Computed values

Q: What does TASK give for Cd₆S₅Se (P3̄m1)?
A: The calculated Eg (direct) is 1.140 eV.

Task: estimate the DD-RSH-CAM result for K₂TeI₆ (I4/m).
Answer: calculated Eg (direct) 3.036 eV

Task: estimate the DFT-HSE06 result for Na₂CsH₃ (Immm).
Answer: calculated Eg (direct) 4.340 eV and reciprocal of the direction-averaged inverse hole effective mass 1.030 m_0

Task: estimate the MN15 result for Ag2ZnSnS3Te (Cm).
Answer: calculated Eg (direct) 2.451 eV

Q: What does DFT-r2SCAN give for SrO₂ (Pnma)?
A: The calculated Eg (direct) is 3.294 eV.

Q: What does vdW-DF3-opt1 give for Zn₂MgN₂ (P3̄m1)?
A: The calculated Eg (direct) is 0.300 eV.

Task: estimate the HISS result for Cs₂PoAt₆ (Fm3̄m).
Answer: calculated Eg (direct) 2.139 eV

Q: What does DFT-HSE06 give for BiYSe (P4/nmm) (remark: doubtful)?
A: The calculated Eg (direct) is 0.582 eV.